DFT results

According to r2SCANh, Li7TaO6 (R3) (remark: without LO-TO splitting) has a highest Γ-point phonon frequency of 770 cm^-1.

At the DFT (PBEsol) level, Zr2GaP (R-3m) (remark: without LO-TO splitting) shows a highest Γ-point phonon frequency of 371 cm^-1.

According to DFT (PBEsol), MgAuCuGa (F$\bar{4}$3m) (remark: without LO-TO splitting) has a highest Γ-point phonon frequency of 264 cm^-1.

According to PET-OMat-S (machine-learned potential), Cs$_{4}$ZnAs$_{2}$ (R$\bar{3}$m) (remark: without LO-TO splitting) has a highest Γ-point phonon frequency of 297 cm^-1.